Simulation summary

At the r2SCAN level, gamma-UO₃ [I4₁/amd] shows a net spin moment of 0.0 Bohr magnetons per atom.
At the r2SCAN level, tetragonal intermetallic Sc₂Zn₂Sn [P4/mbm] shows a single-crystal elastic constant C11 of 160 GPa, a single-crystal elastic constant C12 of 53.4 GPa, a single-crystal elastic constant C13 of 50.1 GPa, a single-crystal elastic constant C33 of 129 GPa, a single-crystal elastic constant C44 of 65.4 GPa and a single-crystal elastic constant C66 of 50.6 GPa.
According to r2SCAN+U, monoclinic rubidium plutonium oxide Rb₅PuO₆ [C2/m] has a V/N of 20 A^3/atom.
At the r2SCAN level, V4PtGa [Cmc21] shows a volume-normalised absorption cross-section of a small spherical particle in water over 400–700 nm of 9.6 μm²/μm³ and a volume-normalised absorption cross-section of a small spherical particle in water over 700–1350 nm of 3.5 μm²/μm³.
According to r2SCAN+rVV10, ZnV2O2F8 [P-1] has a V/N of 13 A^3/atom.
According to r2SCAN+rVV10, trigonal ordered Si₀.₅Ge₀.₅SSe [P3̄m1] has a softest optical mode frequency at q = 0 (negative if unstable) of 38.19 cm^-1.
According to r2SCAN with HSE06 band edges, Ti/amorphous Al₂O₃ (remark: a learned potential made the glass; doubtful) has a hole injection barrier of 4.623 eV.
At the r2SCAN level, 2H-GaAs (remark: signs depend on the cell's orientation) shows an electronic contribution to the electro-optic coefficient r33 of -3.70 pm/V, an electronic contribution to the electro-optic coefficient r51 of 1.12 pm/V and an electronic contribution to the electro-optic coefficient r13 of 1.17 pm/V.